Computed values

| compound | space group | functional | calculated energy band gap [eV] |
|---|---|---|---|
| Ba₆Hf₃TaMoReO₁₈ | Pm | DFT-HSE06 | 1.66 |
| LiAgHgCl4 | Imma | DFT-HSE06 | 2.47 |